Calculated properties

crystal, symmetry, case, theory, remark, electron work function [eV]
YbPd, Pm-3m, "(100) surface, ending in Yb over Pd", DFT-r2SCAN, -, 3.2
ScZr2Ni2(20-1) surface, C2/m, no spin, DFT-r2SCAN, -, 3.0
pyrite-type CuTe2(210) surface, -, "terminated by a half layer of Cu, with 2 Te beneath", DFT-r2SCAN, -, 5.1
MgTi2Ga2(100) surface, P4/mbm, 3.5 Å film, DFT-r2SCAN, -, 4.1
Mn2FeAs(110) surface, F-43m, 4.0 Å film, HISS, doubtful, 3.7
MnPd2(012) surface, Pnma, -, DFT-r2SCAN, -, 4.4
TiPt2(013) surface, Immm, -, DFT-r2SCAN, -, 4.8
SrCaPtAu, -, "slab cut parallel to the (110) plane, about 8 Å thick, with Cu for the outermost Au", DFT-r2SCAN, "doubtful: the k-mesh, or the interpolation on it, may be too coarse", 2.7
Mn4GaAl, Cmmm, "(100) surface, 5.8 Å film", DFT-PBEsol, doubtful, 4.8
WRu2Zn, Fm-3m, (210) surface, DFT-r2SCAN, -, 4.4
gamma′-Pt3Al(100) surface, -, "terminated by a half layer of Pt, with PtAl beneath", DFT-r2SCAN, -, 5.1
MgAuGa(11-20) surface, P-62m, "terminated by 2 Ga, with 3 Au beneath", DFT-r2SCAN, -, 4.3
C14 Laves phase NbCo2(10-10) surface, -, "Nb2Co-terminated, with 2 Co beneath", DFT-r2SCAN, -, 4.1
Si5P, -, 2D slab, DFT-HSE06, doubtful: this k-mesh is coarse for a metal, 4.2
HfGe, Pnma, (211) surface, DFT-r2SCAN, -, 3.9
Fe5SiB2(110) surface, I4/mcm, "terminated by a half layer of B, with 2 Fe beneath", DFT-r2SCAN, -, 4.7